Simulation summary

We ran PET-MAD-S 1.6 (machine-learned potential) on ordered Sc$_{0.4}$In$_{0.2}$Ga$_{0.4}$N [C2/m] and found that its formation energy per atom is -0.91 eV atom⁻¹.
When Ga2Te3 [I41md] (-0.75% biaxial strain in the (001) plane) is calculated with r2SCAN, the strain energy is 0.784 meV atom⁻¹ and the ⟨σ$_∥$⟩ (tension positive) is -0.473 GPa.
When titanium telluride (Ti$_2$Te$_3$) [P$\bar{1}$] is calculated with r2SCAN+rVV10, the titanium 3d density of states at the Fermi energy per eV per titanium atom is 0.72, the tellurium 5s density of states at the Fermi energy per eV per tellurium atom is 0.003 and the tellurium 5p density of states at the Fermi energy per eV per tellurium atom is 0.082.
When ordered MgTe$_{0.25}$Se$_{0.75}$(10$\bar{1}$16) [R3m] (Mg$_4$TeSe$_3$-terminated, with Mg$_4$TeSe$_3$ beneath, from the bulk band edges) is calculated with HSE06, the E$_{vac}$ − E$_{CBM}$ is 3.30 eV.
We ran r2SCAN on Ti4Mo2Al3 [C2/m] and found that its Drude plasma frequency is 3.06 eV, its rms Fermi velocity ⟨v_F²⟩^(1/2) is 2.60 ×10⁵ m/s, its resistivity–mean free path product (ρλ) is 15.1 ×10⁻¹⁶ Ω m², its smallest principal plasma frequency is 2.44 eV, its maximum Drude plasma frequency is 3.50 eV and its resistivity–mean free path product along the best axis is 11.2 ×10⁻¹⁶ Ω m².
We ran r2SCAN on palladium titanium germanide (Pd$_2$TiGe) [I4/mmm] and found that its first-neighbor distance r(Pd–Ge) is 2.76 Å and its first-neighbor distance r(Pd–Ti) is 2.76 Å.
We ran r2SCAN on Ba2PdIn7 [P-4m2] and found that its electric field gradient V$_{zz}$ at Ba is -2.81 ×10²¹ V/m², its EFG asymmetry (Ba) is 0.46, its absolute value of eQV_zz/h at the barium nucleus is 16.0 MHz and its frequency of the uppermost Ba NQR line is 8.30 MHz.
We ran PBEsol+DMFT at 600 K with a fixed double counting on titanium chromium gallium germanide (Ti$_3$Cr$_3$GaGe$_2$) [P$\bar{6}$] and found that its share of the density of states projected onto magnetic ions at the poorer gap edge in dynamical mean-field theory (0 if there is no gap or a wide band sets it) is 0.00 %.
When Ga$_3$Sn$_5$ intermetallic [P4/mmm] is calculated with r2SCAN, the shortest Ga–Ga distance is 2.90 Å, the first-neighbor distance r(Ga–Sn) is 3.12 Å and the shortest Sn–Sn distance is 3.13 Å.
We ran r2SCAN+rVV10 on Ba2CuPaS5 [Cmc21] and found that its first-neighbor distance r(Cu–S) is 2.27 Å, its first-neighbor distance r(Pa–S) is 2.55 Å and its first-neighbor distance r(Ba–S) is 3.00 Å.
We ran HSE06 on Mn$_2$Au$_3$Al intermetallic [P4mm] and found that its net magnetization is 1.49 μB per atom.
We ran r2SCAN on strontium calcium copper nitride (SrCa$_4$Cu$_2$N$_4$) [P4/ncc] and found that its first-neighbor distance r(Cu–N) is 1.85 Å, its first-neighbor distance r(Ca–N) is 2.40 Å and its first-neighbor distance r(Sr–N) is 2.74 Å.
When Pd$_2$PtCu$_3$ intermetallic [Cmmm] is calculated with r2SCAN, the ε$_1$ at 633 nm is -9.1 and the imaginary part of the dielectric constant at a wavelength of 633 nm is 16.
We ran r2SCAN on strontium gold silicide (SrAu$_4$Si$_2$) [Cmmm] and found that its product of resistivity and electron mean free path along the least favourable axis is 13.4 ×10⁻¹⁶ Ω m².
When a tellurium vacancy in silver zinc aluminum telluride (AgZn$_2$AlTe$_4$) [Pmn2$_1$] is calculated with the study of a defect in DD-RSH-CAM (with r2SCAN's lattice and size correction), the DD-RSH-CAM donor ionization energy is 1.62 eV, the defect acceptor ionization energy E$_A$ − E$_V$ from DD-RSH-CAM is 1.83 eV and the DD-RSH-CAM depth of the deepest anion vacancy defect level, measured from the nearer of the VBM and CBM is 0.98 eV.
When Ag3AsSe4 [P-43m] is calculated with r2SCAN+rVV10, the bulk modulus divided by modulus of rigidity is 5.83, the longitudinal wave velocity is 3.41 km/s, the transverse speed of sound is 1.27 km/s, the average sound velocity is 1.44 km/s, the Θ$_D$ is 146 K and the lower limit of lattice thermal conductivity is 0.38 W/mK.
When dicobalt nitride (Co$_2$N) [Pnnm] (under +1.8% shear between [010] and [100]) is calculated with PET-OMat-S (machine-learned potential), the strain energy is 1.515 meV atom⁻¹ and the shearing stress (τ) is 2.929 GPa.
When potassium barium tantalum oxide (K$_2$BaTa$_2$O$_7$) [I4/mmm] (temperature: 300 K) is calculated with r2SCAN, the κ$_L$ ∥ a (within one 100 nm grain) is 6.0 W/mK, the lattice thermal conductivity κ$_L$ of an individual 100 nm crystallite along the b axis is 6.0 W/mK and the κ$_L$ ∥ c (within one 100 nm grain) is 1.4 W/mK.
We ran r2SCAN on K$_8$Tl$_{11}$ intermetallic [R$\bar{3}$c] and found that its Fermi-level density of states is 0.32 per eV per atom.
When Zr2SnP [R3m] is calculated with r2SCAN, the electric field gradient V$_{zz}$ at Sn is -25.1 ×10²¹ V/m², the EFG asymmetry (Sn) is 0.00, the electric field gradient V$_{zz}$ at P is 0.34 ×10²¹ V/m² and the EFG asymmetry (P) is 0.00.
When La$_2$PtCu$_3$Sn$_4$ intermetallic [P$\bar{4}$m2] is calculated with r2SCAN, the L* value is 78, the a* value is -1, the yellowness (b*) is 7 and the chroma C* is 7.
When Hf$_2$Co intermetallic [Pnma] is calculated with r2SCAN, the average atomic basin volume of hafnium from Bader analysis is 16.0 Å³ and the average atomic basin volume of cobalt from Bader analysis is 21.7 Å³.
We ran r2SCAN with spin–orbit coupling on Sr$_2$GaGeN [P2$_1$/m] (remark: The undoped crystal's own electrons and holes change the coefficient by 10 μV/K or more up to 10¹⁸ per cm³ at 300 K, up to 10¹⁹ at 600 K and up to 10²⁰ at 900 K, and the second set's often at heavier doping and lower temperature too. Those values hang on the gap, and on giving electrons and holes the same relaxation time. r2SCAN usually makes a gap too narrow. HSE06 gives these bands a gap of 0.50 eV) and found that its intrinsic carrier concentration at 300 K is 3.4e+17 cm^-3, its intrinsic carrier concentration at 600 K is 7.7e+18 cm^-3 and its intrinsic carrier concentration at 900 K is 2.9e+19 cm^-3.
We ran r2SCAN, against HSE06's band edges on N on O's site in Cu2Ta4O11 [C2/c] and found that its dopant acceptor ionisation energy from the valence-band edge is 0.64 eV and its deepest defect transition level, from the nearer of the VBM and CBM is 0.64 eV.
We ran r2SCAN on magnesium mercury telluride (Mg$_2$HgTe$_3$) [Cc] and found that its volume per atom is 34.3 Å^3/atom.
We ran r2SCAN+U on CsK2Mn3(P2O7)2Cl [P2/c] and found that its largest spin magnetic moment in an atom-centered sphere is 4.26 μ_B.
We ran r2SCAN on ZrNb intermetallic [P4/nmm] and found that its absolute value of eQV_zz/h at the niobium nucleus is 41.1 MHz and its frequency of the uppermost Nb NQR line is 6.85 MHz.
We ran r2SCAN+rVV10 on Gd6IrCl10 [P-1] and found that its net magnetization is 0.00 μB per atom.
We ran r2SCAN on Sr5Zn2In [I4/mcm] and found that its product of resistivity and electron mean free path along the least favourable axis is 85.0 ×10⁻¹⁶ Ω m² and its spin polarisation of the current is 20 %.
We ran r2SCAN on amorphous Ta71Ge5Te24 oxide (remark: a learned potential made the glass) and found that its low-frequency dielectric constant is 19.263.
When ordered PdIn$_{0.5}$Ga$_{2.5}$ [Immm] is calculated with r2SCAN, the stiffness coefficient c$_{11}$ is 107 GPa, the stiffness coefficient c$_{12}$ is 60.1 GPa, the stiffness coefficient c$_{13}$ is 99.1 GPa, the stiffness coefficient c$_{22}$ is 149 GPa, the stiffness coefficient c$_{23}$ is 61.7 GPa and the stiffness coefficient c$_{33}$ is 142 GPa.
When Li2CaSi [Pmmn] is calculated with r2SCAN, the electric field gradient V$_{zz}$ at Li is 0.26 ×10²¹ V/m², the EFG asymmetry (Li) is 0.22, the absolute value of eQV_zz/h at the lithium nucleus is 0.251 MHz, the frequency of the uppermost Li NQR line is 0.127 MHz, the electric field gradient V$_{zz}$ at Ca is -1.37 ×10²¹ V/m² and the EFG asymmetry (Ca) is 0.35.